| crystal | space group | case | functional | remark | result |
|---|---|---|---|---|---|
| RbAuSe | Cmcm, No. 63 | point defect Vac$_{\mathrm{Se}}$ | r2SCAN+rVV10 with HSE06 band edges | - | emission width at 300 K (hole capture at charge -2) 0.45 eV |
| Sm$_2$Ti$_2$O$_5$S$_2$ | I4/mmm, No. 139 | point defect N$_{\mathrm{S}}$ | r2SCAN with HSE06 band edges | further charges may be stable | emission width at 300 K (electron capture at charge 0) 0.57 eV |
| MgCdTe$_2$ | P$\bar{4}$m2, No. 115 | point defect Vac$_{\mathrm{Mg}}$ | r2SCAN+rVV10 with HSE06 band edges | further charges may be stable | emission width at 300 K (electron capture at charge -1) 0.34 eV |
| trirutile-type lithium hexafluorogermanate | - | point defect F$_{\mathrm{i}}$ | r2SCAN with HSE06 band edges | - | emission width at 300 K (electron capture at charge 0) 1.11 eV |
| La$_3$YO$_6$ | R$\bar{3}$, No. 148 | point defect Mg$_{\mathrm{Y}}$, site 3a at 0 0 0 | r2SCAN with HSE06 band edges | - | emission width at 300 K (electron capture at charge 0) 0.67 eV |
| monoclinic gallium sesquioxide | - | point defect Co$_{\mathrm{Ga}}$, site 4i at 0.34 0 0.19 | HSE06 | further charges may be stable | emission width at 300 K (electron capture at charge +1) 0.59 eV |
| Zn$_4$P$_6$ON$_{12}$ | I$\bar{4}$3m, No. 217 | point defect Vac$_{\mathrm{Zn}}$ | r2SCAN with HSE06 band edges | - | emission width at 300 K (electron capture at charge -1) 0.67 eV |
| M'-type lutetium orthotantalate | - | point defect N$_{\mathrm{O}}$, site 4g at 0.27 0.43 -0.0 | r2SCAN with HSE06 band edges | further charges may be stable | emission width at 300 K (electron capture at charge 0) 0.68 eV |